Computed values

Crystal, Space group, Method, Result
In2SiSTe2, "P3m1, trigonal", optPBE-vdW, cell volume 166.9 Å³; number of formula units Z 1; volume per atom 27.82 Å³
Ba2LuTaO6, Fm-3m, PBE0, cell volume 589.2 Å³; number of formula units Z 4; volume per atom 14.73 Å³
TaNb2N3, "P-62m, hexagonal", r2SCAN, cell volume (6 atoms) 65.01 Å³
Cu14MgHg6In13BS35, "P1, triclinic", r²SCANh, cell volume (70 atoms) 1503 Å³
K4CrS4, "P-42_1c, tetragonal", PBE, cell volume 543.6 Å³; number of atoms in the cell 18
AgZn2AlTe4, "I-42m, tetragonal", HSEsol, cell volume 461.6 Å³; number of atoms in the cell 16; volume per atom 28.85 Å³
SrRhZn, Pnma, r2SCAN, cell volume 252.7 Å³; number of atoms in the cell 12; volume per atom 21.06 Å³
AlRhZrO5, Pbam, r2SCAN, cell volume 330.6 Å³; number of formula units Z 4
MgO, Fm-3m, MACE-MPA-0 (machine-learned potential), cell volume 77.12 Å³; number of atoms in the cell 8
V3Zn, "Pm-3m, cubic", PBEsol, cell volume (4 atoms) 51.94 Å³
Ca2PtSi, P21/m, r2SCAN, cell volume 196.5 Å³; number of atoms in the cell 8
Y2Ga2Ge2N, I4/mmm, PET-MAD-S 1.6 (machine-learned potential), cell volume (14 atoms) 258.2 Å³
RbInPo, Cmcm, r2SCAN, cell volume 505.9 Å³; number of formula units Z 4
Zr5Ga3, "I4/mcm, tetragonal", r2SCAN, cell volume (32 atoms) 638.9 Å³
Zn2GeO3, "Pma2, orthorhombic", r2SCAN, cell volume 330.2 Å³; number of formula units Z 4; volume per atom 13.76 Å³
SiGe7, P3m1, LDA, cell volume (8 atoms) 174.2 Å³; volume per atom 21.78 Å³
LaPt5, "P6/mmm, hexagonal", PBE, cell volume 114.6 Å³; number of formula units Z 1
BaSrAuSi3, "Cmme, orthorhombic", r2SCAN, cell volume 1195 Å³; number of atoms in the cell 48
PbGeO4, Cmmm, LDA, cell volume (Z = 2) 136.3 Å³
LiCu6Ge, "P-6m2, hexagonal", r²SCAN+rVV10, cell volume 94.76 Å³; number of formula units Z 1; volume per atom 11.84 Å³
Th3N4, "R-3m, rhombohedral", r2SCAN, cell volume (hexagonal axes) 356.9 Å³; number of atoms in the cell 21
PrNHCl, Pnma, rev-vdW-DF2, cell volume 252.2 Å³; number of formula units Z 4; volume per atom 15.76 Å³
VMnRuZn, "F-43m, cubic", MACE-MPA-0 (machine-learned potential), cell volume 214.3 Å³; number of atoms in the cell 16
LuTi2AlGa3, "Fmm2, orthorhombic", PET-OMAD-S (machine-learned potential), cell volume 473.4 Å³; number of atoms in the cell 28
Ni3Al, "Fm-3m, cubic", EAM (force field), cell volume (16 atoms) 197.0 Å³; volume per atom 12.31 Å³
Cd2HgS3, "I-4m2, tetragonal", LAK, cell volume 323.6 Å³; number of atoms in the cell 12; volume per atom 26.96 Å³
HfNiAl, "P-62m, hexagonal", PBE, cell volume (Z = 3) 141.8 Å³; volume per atom 15.76 Å³
GeHfO4, "Cmmm, orthorhombic", BLYP, cell volume 140.8 Å³; number of formula units Z 2
BiScO3, "P4mm, tetragonal", PBEsol, cell volume (5 atoms) 70.90 Å³
KCoF4, "Cmcm, orthorhombic", HSE06, cell volume (Z = 4) 363.1 Å³; volume per atom 15.13 Å³
1T-TiTe2, "P-3m1, trigonal", HSE06+D3(BJ), cell volume (3 atoms) 73.31 Å³
Fr2Te3, "Cmc2_1, orthorhombic", r²SCAN+D4, cell volume 954.9 Å³; number of formula units Z 4; volume per atom 47.74 Å³